Simulation summary

Within r2SCAN meta-GGA, orthorhombic Ca₃ZnIn (space group Cmcm, orthorhombic) is found to have a CIE L* of 81, a colour parameter a* of 8, a b* of 8 and a CIELAB chroma C* of 11. Within r2SCAN+rVV10, monoclinic Zn₂Sn₂SbP₃ (space group C2, monoclinic) (for T = 600 K) is found to have a phonon thermal conductivity in the a direction inside one 100 nm grain of 3.8 W/m·K, a grain-interior phonon thermal conductivity parallel to b at 100 nm grain size of 3.9 W/m·K and a κ_L along c in a single 100 nm grain of 4.2 W/m·K. VBe12 (space group I4/mmm) was studied in r2SCAN meta-GGA (remark: metallic, and in good metals electrons carry most of the heat), where its Pugh ratio (K/G) equals 0.85, its longitudinal wave velocity equals 11.7 km s⁻¹, its shear sound velocity equals 7.94 km s⁻¹, its Debye velocity equals 8.66 km s⁻¹, its T_Debye equals 1275 K and its κ_ph,min equals 3.8 W/m·K. an InGaSb (6.25% In)/InAlSb (31.25% In) heterostructure, pseudomorphic on In₀.₃₇₅Al₀.₆₂₅Sb(001) was studied in HSE06 + SOC, where its electron barrier from In₀.₀₆₂₅Ga₀.₉₃₇₅Sb into In₀.₃₁₂₅Al₀.₆₈₇₅Sb equals 0.780 eV, its hole barrier from In₀.₀₆₂₅Ga₀.₉₃₇₅Sb into In₀.₃₁₂₅Al₀.₆₈₇₅Sb equals 0.395 eV, its theoretical bandgap of In₀.₀₆₂₅Ga₀.₉₃₇₅Sb equals 0.126 eV and its theoretical bandgap of In₀.₃₁₂₅Al₀.₆₈₇₅Sb equals 1.30 eV. Within r2SCAN meta-GGA, 119Sn Mössbauer spectroscopy of tetragonal La₂Ni₃ZnSn₄ (space group P4̄m2, tetragonal) is found to have a mean isomer shift δ with respect to CaSnO₃ or SnO₂ of 1.71 mm/s. 119Sn Mössbauer spectroscopy of cubic La₆Sn₂C (space group Fm3̄m, cubic) was studied in r2SCAN meta-GGA, where its Sn Mössbauer isomer shift with respect to CaSnO₃ or SnO₂ equals 1.78 mm/s. Within r2SCAN meta-GGA, orthorhombic BaSrAuZn (space group Amm2, orthorhombic) is found to have a V_zz at the Ba nucleus of 3.79 ×10²¹ V/m², an EFG asymmetry parameter η at the Ba site of 0.53, an abs(C_Q) for Ba of 21.6 MHz, a highest ν_NQR(Ba) of 11.3 MHz, a V_zz at the Sr nucleus of 3.40 ×10²¹ V/m² and an EFG asymmetry parameter η at the Sr site of 0.78. monoclinic CsP₂IO₈ (space group C2/m, monoclinic) was studied in r2SCAN meta-GGA, where its energy separation between the two highest valence bands equals 0.69 eV. Within r2SCAN meta-GGA, CrNiPt3 (space group Cmcm) is found to have an elastic shear modulus of 103 GPa, a Young's modulus E of 268 GPa, a Poisson coefficient of 0.30, a ρ_calc of 16.5 g cm⁻³, a K of 224 GPa and an elastic anisotropy (universal index) of 0.44. Within r2SCAN with HSE06 band edges, O-site C (C(O)) in rutile hafnium(IV) oxide (Δμ at the growth limit of lowest defect ΔH_f) (remark: further charges may be stable) is found to have a defect formation energy of the +4 charge state for E_F at the valence band edge of -5.53 eV, a defect formation energy of the +3 charge state for E_F at the valence band edge of -2.56 eV, a defect formation energy of the +2 charge state for E_F at the valence band edge of 0.58 eV, a defect formation energy of the +1 charge state for E_F at the valence band edge of 2.59 eV, a defect formation energy of the 0 charge state for E_F at the valence band edge of 4.77 eV and a defect formation energy of the -1 charge state for E_F at the valence band edge of 7.39 eV. the orthorhombic YNiGeSi(001) surface (space group Cmcm, orthorhombic) (6.0 Å thick layer) was studied in DFT (PBEsol), where its γ_surf equals 1.5 J/m2. Cr2O3 (space group R-3c) was studied in DFT (PBEsol), where its formation enthalpy equals -2.0 eV/atom. As measured, it has a formation enthalpy of -1128.4 kJ/mol (hexagonal, 298 K). cubic Mn₇Co (space group Im3̄m, cubic) was studied in r2SCAN meta-GGA, where its maximum local magnetic moment equals 3.70 μ_B, its saturation magnetic polarisation J_s equals 0.60 T, its magnitude of the spin polarization at the Fermi level equals 19 % and its min(E_non-FM) − E_FM equals -199 meV per magnetic atom. rhombohedral Y₈Si₃AsTe₄ (space group R3̄m, rhombohedral) was studied in r2SCAN+rVV10, where its interband part of Im ε(ω) at a photon energy of 3 eV equals 8.5 and its interband part of Im ε(ω) at a photon energy of 5 eV equals 10. orthorhombic MgHgZnSe₃ (space group Pmm2, orthorhombic) was studied in DFT (PBEsol), where its m_e* equals 0.07 m_e. Within HISS, rhombohedral CsNa₂InCl₆ (space group R3, rhombohedral) is found to have a theoretical lowest direct band-gap energy E_dir of 5.923 eV, a Voigt–Reuss–Hill shear modulus of 6.22 GPa, a Hill Young's modulus E_H of 16.39 GPa, an elastic modulus C11 of 23.84 GPa, an elastic modulus C12 of 11.17 GPa and an elastic modulus C13 of 9.51 GPa. Within DFT-LDA, the monoclinic CoCrP₂(010) surface (space group P2₁/m, monoclinic) (9.2 Å thick layer) (remark: doubtful) is found to have an E_vac − E_F of 4.8 eV. Ba2NiO4 (space group I4/mmm) was studied in r2SCAN+U, where its formation enthalpy equals -2.1 eV/atom. monoclinic C₂H₁₀N₂O₆P₂Zn₂ (space group P2₁/c, monoclinic) was studied in r2SCAN+rVV10 shifted to the HSE06 gap, where its optical absorption edge at 1 μm⁻¹ (direct transitions only) equals 7.28 eV, its theoretical absorption onset relative to the band gap equals 0.18 eV, its optical absorption edge at 10 μm⁻¹ (direct transitions only) equals 7.42 eV, its α_dir(589 nm) equals 0.00 per μm and its ideal solar cell efficiency for a 0.5 μm thick absorber with direct absorption only equals 0.0 %. Within HSE06 hybrid DFT, monoclinic CuAg₂O (space group C2/m, monoclinic) is found to have a density of states N(E) averaged over approximately E_F ± 0.4 eV of 0.116 states/eV per atom and a ΔH_mix relative to Ag₃O (P3̄1m) and Cu₃O (P3̄1m) of 10.25 meV/atom. S vacancy in Ag2HgSnSeS3 (space group Cm) (site 4b at 0.36 0.26 0.24, in the growth that favours it most) was studied in r2SCAN+rVV10 with HSE06 band edges (remark: further charges may be stable), where its defect formation energy of the +2 charge state for E_F at the valence band edge equals 0.79 eV, its defect formation energy of the +1 charge state for E_F at the valence band edge equals 1.46 eV and its defect formation energy of the 0 charge state for E_F at the valence band edge equals 1.25 eV. triclinic MnC₆H₂O₄N₂·2H₂O (space group P1̄, triclinic) was studied in r2SCAN+rVV10, where its largest magnetic moment from the spin density integrated over an atomic sphere equals 4.20 μ_B. monoclinic Rh₄SnAs₃ (space group Pm, monoclinic) was studied in r2SCAN meta-GGA, where its mean Bader atomic volume of rhodium equals 16.2 Å^3, its mean Bader atomic volume of tin equals 16.8 Å^3 and its mean Bader atomic volume of arsenic equals 16.2 Å^3. Within HSE06 hybrid DFT, orthorhombic Sr₂Mg₃O₅ (space group Immm, orthorhombic) (+1.6% [001] uniaxial strain) is found to have a lowest zone-centre optic mode frequency (negative when imaginary) of -100.9 cm⁻¹. Fd-3m Si(110) on Pnnm RuSb2(110) was studied in r2SCAN+rVV10 with HSE06 band edges, where its hole barrier from Si into RuSb₂ equals 0.0246 eV and its electron barrier from RuSb₂ into Si equals 0.619 eV. Within DFT (PBEsol), rhombohedral ZnHg₃SeTe₃ (space group R3m, rhombohedral) is found to have a formation enthalpy of -0.2 eV/atom. Within r2SCAN meta-GGA, K6Ge2O7 (space group P21/c) is found to have a hole eff. mass (b direction) of 14 m_e and a hole effective mass at 2 degrees from the crystallographic c direction of 14 m_e. NiSb(101̄0) on top of MgS(100) was studied in r2SCAN+rVV10 (remark: this method failed a lab check: work of separation), where its ideal work of separation (W_sep) equals 0.321 J/m2. Within HSE06 hybrid DFT, a random alloy of AgInTe1.5Se0.5 (space group I-42d) is found to have a theoretical bandgap of 0.9 eV. Within r2SCAN meta-GGA, tetragonal neptunium (Np) (space group P4/nmm, tetragonal) (+1.2% isotropic strain within the (001) plane) is found to have a density of states N(E) averaged over approximately E_F ± 0.2 eV of 2.016 states/eV per atom, a mean carrier speed at the Fermi energy of 2.176 10⁵ m/s, a strain-induced change in total energy of 9.120 meV/atom and an average in-plane stress (σ_xx + σ_yy)/2 (tensile > 0) of 6.174 GPa. Within r2SCAN with HSE06 band edges, Cu-site Mg (Mg(Cu)) in monoclinic NdCuS₂ (space group P2₁/c, monoclinic) (Δμ at the growth limit of lowest defect ΔH_f) is found to have a defect formation energy at mid-gap of 1.05 eV. Within r2SCAN+D4, orthorhombic HfAsTe (space group Immm, orthorhombic) is found to have a V/N of 22 Å^3/atom.